In2Y6CO (No. 225), neutral native O interstitial, 30-site supercell, all Δμ = 0 relative to the elemental phases | PBEsol | formation energy E_f -3.93 eV